Calculated properties

According to r²SCAN+rVV10, monoclinic La4BBr5 (space group C2/m) has an EFG Vzz (B) of -0.09 ×10²¹ V/m², a B quadrupolar asymmetry parameter ηQ of 0.28, a B quadrupolar coupling constant CQ (absolute value) of 0.088 MHz and a highest-frequency B NQR line of 0.045 MHz.
At the r2SCAN meta-GGA level, NaAlMo2O8 (space group C2/c) shows a me*[100] of 2.8 mₑ and an electron effective mass me* along the b direction of 3.0 mₑ.
At the HSE06 hybrid DFT level, orthorhombic ordered HgTe0.5S0.5 (space group Pna2_1) shows a calculated band gap of 0.21 eV.
At the r2SCAN meta-GGA level, CsSbF6 (space group R-3) shows an electron DOS effective mass of 0.86 mₑ, an effective density of states for electrons at T = 300 K of 2e+19 per cm³, a CB1–CB2 separation of 4.60 eV, a hole effective mass mh* of 31 mₑ, a valence-band density-of-states effective mass of 38 mₑ and an effective valence band density of states (300 K) of 5.8e+21 per cm³.
According to r2SCAN meta-GGA, hexagonal intermetallic Sc3Zr3FeBi2 (space group P-62m) has a total DOS at the Fermi energy calculated with SOC of 0.55 per eV per atom.
According to r2SCAN meta-GGA, monoclinic intermetallic Nb2Fe3Pt4 (space group C2/m) has a Fermi-level density of states of 0.60 per eV per atom.
At the HSE06 hybrid DFT level, TlCeIn2Cl6 (space group R3) shows a calculated band gap of 4.20 eV.
According to r²SCAN+rVV10 shifted to the HSE06 gap, monoclinic Lu2NCl3 (space group C2/m) has a 589 nm refractive index along an indicatrix axis inclined at 25° to a of 2.03, a n (E ∥ b, λ = 589 nm) of 2.07 and a refractive index at 55° from [001] at a wavelength of 589 nm of 2.09.
At the r2SCAN meta-GGA level, trigonal cesium neodymium niobium oxide Cs3NdNb2O8 (space group P-3m1) (remark: 4f levels left out) shows a distance to the convex hull of 12 meV per atom and a theoretical density of 4.77 g cm⁻³.
At the r2SCAN meta-GGA level, tetragonal intermetallic HfRuPtAl (space group I-4m2) shows a calculated band gap with SOC of 0.00 eV.
According to r2SCAN meta-GGA, orthorhombic yttrium ruthenium boride YRuB4 (space group Pbam) has an average interband ε₂ between 800 and 2500 nm of 20.
According to r2SCAN meta-GGA, tetragonal intermetallic TaV4Mn5 (space group P4/mmm) has a Fermi-level DOS projected onto Ta 5d orbitals (per eV per Ta atom) of 0.48, a Fermi-level DOS projected onto V 3d orbitals (per eV per V atom) of 0.55 and a Fermi-level DOS projected onto Mn 3d orbitals (per eV per Mn atom) of 0.31.
At the r²SCAN+rVV10 with HSE06 band edges level, I-42m Ag2ZnSnS4(001) on P-4m2 Si3Ge(110) [diamond structure (100)] shows a valence band offset of the film with respect to the substrate of -1.01 eV and a conduction band offset of the film with respect to the substrate of -0.51 eV.
According to r2SCAN meta-GGA, hexagonal calcium iridium boride CaIr3B2 (space group P6/mmm) has a total DOS at the Fermi energy calculated with SOC of 0.15 per eV per atom and a cohesive energy with SOC of 6.24 eV/atom.
At the HSE06, of the electrons alone, at long wavelengths level, orthorhombic yttrium aluminum oxide Y3AlO6 (space group Cmc2_1) shows an optical birefringence of 0.019 and a n of 1.876.
At the r²SCAN+rVV10 with HSE06 band edges level, Pnma ZrPtGe(001) on P42/mnm ZnF2(110) (remark: this method failed a lab check: a barrier's change between two metals on one substrate) shows a ΦBn of 0.515 eV and a ΦBp of 5.64 eV.
According to HSE06 hybrid DFT, tetragonal Hg2GeTe4 (space group I-4) (ε_biax = -2% in the (100) plane) has a c lattice constant of 12.11 Å, a theoretical density of 7.124 g cm⁻³, a mean nearest-neighbour distance of 2.671 Å, a distance from tellurium to the closest atom in its first coordination shell of 2.599 Å, a longest Te bond length in the first coordination shell of 2.861 Å and a lattice strain perpendicular to the (100) planes of 1.964 %.
At the HSE06 with r²SCAN's spin-orbit shift level, the 2D heterostructure In2Se3-down/MgPSe3 shows a calculated band gap Eg of the bottom layer of 3.04 eV and a calculated band gap Eg of the top layer of 1.50 eV.
At the HSE06 hybrid DFT level, the (001) facet of tetragonal ordered Hg0.5Zn0.5S (space group P-4m2) (top layer half a layer of Hg, then S, from the bulk band edges) shows a surface electron affinity of 4.40 eV.
At the r2SCAN meta-GGA level, Ca3Pd3Zn (space group Cmcm) shows a reflectance (λ = 450 nm) of 42 %, a reflectance (λ = 550 nm) of 51 %, a reflectance (λ = 633 nm) of 59 % and a reflectance (λ = 650 nm) of 61 %.
At the r²SCAN+U level, tetragonal strontium cadmium manganese fluoride SrCd2MnF8 (space group I-4) shows a distance to the convex hull of 31 meV per atom and a theoretical density of 5.26 g cm⁻³.
According to r2SCAN meta-GGA, orthorhombic francium sodium thallium chloride Fr2NaTl3Cl6 (space group Amm2) has a lowest optical-branch frequency at the BZ center (negative for an imaginary mode) of -104.8 1/cm, a one-third of the trace of the high-frequency dielectric tensor of 3.013 and a zero-frequency electronic refractive index (directional average) of 1.736.
According to r2SCAN meta-GGA, NiNp3O10 (space group P-1) has a formation energy per atom of -2.74 eV/atom.
At the r²SCAN+rVV10 level, a Pd(110) contact to monolayer WSe2 shows a Wad (unrelaxed) of 1.40 J/m², an interlayer distance of 2.30 Å and a work function Φ of the contact of 4.77 eV.